{"compound": "LiBSe₂", "space_group": "I4̄2d", "method": "EV93", "me* [m0]": 0.44}